First-principles data

With PBE, we obtain for NiCu2Zn (space group P4/mmm) a conventional cell volume (4 atoms) of 48.04 Å³.
Calculations on Mn(OH)F (space group #31) with r2SCAN+U yield a conventional cell volume (Z = 2) of 81.36 Å³ and a volume per atom of 10.17 Å³.
Calculations on BaVF6 (barium vanadium fluoride) (space group #148) with r2SCAN yield a conventional cell volume (hexagonal axes, Z = 3) of 331.2 Å³.
With MACE-MPA-0 (machine-learned potential), we obtain for intermetallic La3RuSn (space group #11) a conventional cell volume of 295.4 Å³, a number of formula units Z of 2 and a volume per atom of 29.54 Å³.
With PBEsol, we obtain for Sc2Se (scandium selenide) (space group #186) a conventional cell volume (6 atoms) of 131.0 Å³ and a volume per atom of 21.84 Å³.
With r2SCAN, we obtain for CaMgSi (space group Pnma) a conventional cell volume (Z = 4) of 272.4 Å³ and a volume per atom of 22.70 Å³.
With r2SCAN, we obtain for intermetallic TaMn8Ru3 (space group #156) a conventional cell volume (12 atoms) of 157.9 Å³ and a volume per atom of 13.16 Å³.
With PBEsol+SOC, we obtain for Rb2Na2SeTe (space group P4mm) a conventional cell volume of 200.2 Å³ and a number of formula units Z of 1.
Calculations on V4SiSb2 (space group #140) with PBE yield a conventional cell volume (28 atoms) of 456.4 Å³ and a volume per atom of 16.30 Å³.
With r2SCAN+rVV10, we obtain for NiPdAg2O4 (nickel palladium silver oxide) (space group #10) a conventional cell volume of 98.88 Å³ and a number of formula units Z of 1.
With GFN1-xTB (tight binding), we obtain for WSSe (space group P-6m2) a conventional cell volume (Z = 2) of 107.1 Å³.
With r2SCAN+SOC, we obtain for intermetallic Nb3MoRu2 (space group #65) a conventional cell volume (Z = 2) of 192.5 Å³.